Simulation summary

Compound	Space group	Functional	Result
RbLiCaBr4	P2_1/m, monoclinic	r2SCAN+rVV10	electrons per atom (filled shells, Rb 4p) 6.0; band centre from the valence band top (filled shells, Rb 4p) -9.34 eV; electrons per atom (filled shells, Br 4p) 5.7; band centre from the valence band top (filled shells, Br 4p) -1.28 eV
Ga8Al3	C2/m, monoclinic	r2SCAN meta-GGA	electrons per atom (filled shells, Ga 4s) 1.2; band centre from the Fermi level (filled shells, Ga 4s) -5.37 eV; electrons per atom (filled shells, Ga 4p) 1.9; band centre from the Fermi level (filled shells, Ga 4p) -4.58 eV; electrons per atom (filled shells, Al 3p) 1.8; band centre from the Fermi level (filled shells, Al 3p) -4.83 eV
RbNaNiP2	Cmcm, orthorhombic	r2SCAN meta-GGA	electrons per atom (filled shells, Rb 4p) 6.0; band centre from the valence band top (filled shells, Rb 4p) -12.36 eV; electrons per atom (filled shells, Ni 3d) 8.9; band centre from the valence band top (filled shells, Ni 3d) -1.76 eV; electrons per atom (filled shells, P 3p) 4.0; band centre from the valence band top (filled shells, P 3p) -3.44 eV
ZrPd9Sn2	P4/mmm	r2SCAN meta-GGA	electrons per atom (filled shells, Zr 4d) 2.8; band centre from the Fermi level (filled shells, Zr 4d) -3.27 eV; electrons per atom (filled shells, Pd 4d) 9.3; band centre from the Fermi level (filled shells, Pd 4d) -3.09 eV; electrons per atom (filled shells, Sn 5s) 1.4; band centre from the Fermi level (filled shells, Sn 5s) -7.77 eV